Computed values

## tetragonal KBrF2 (P4/mmm)
r2SCAN+rVV10 results
volume of the conventional unit cell (Z = 1): 82.24 Å³

## C13H10N4Se5 (C2)
rVV10 results
unit cell volume: 806.3 Å³
number of formula units Z: 2

## monoclinic InH4F (C2/c)
r2SCAN+rVV10 results
unit cell volume: 394.1 Å³
number of formula units Z: 4

## monoclinic InGa3Al2Te6 (Cm)
r2SCAN+D3(BJ) results
unit cell volume: 760.5 Å³
number of formula units Z: 2
volume per atom: 31.69 Å³

## monoclinic V4Se4BrCl3 (Cm)
HSE06+D3(BJ) results
unit-cell volume (24 atoms): 496.0 Å³

## rhombohedral InRhF6 (R-3)
PET-MAD-S 1.6 (machine-learned potential) results
volume of the conventional unit cell (hexagonal axes, Z = 3): 308.8 Å³

## cubic YSn3
r2SCAN meta-GGA results
volume of the unit cell (Z = 1): 103.6 Å³

## pyrite-type OsS2 (Pa-3)
BLYP results
conventional cell volume (12 atoms): 193.0 Å³

## cubic Zr27C26 (Fm-3m)
r2SCAN meta-GGA results
unit cell volume (212 atoms): 2828 Å³
volume per atom: 13.34 Å³

## Ti2ZnGa (P4/mmm)
PET-MAD-S 1.6 (machine-learned potential) results
unit cell volume: 61.08 Å³
number of atoms in the cell: 4
volume per atom: 15.27 Å³

## rhombohedral IrPt (R-3m)
revPBE results
unit cell volume (hexagonal axes, 6 atoms): 90.93 Å³

## monoclinic TaV2Te6 (C2/m)
r2SCAN+rVV10 results
unit cell volume (Z = 2): 485.6 Å³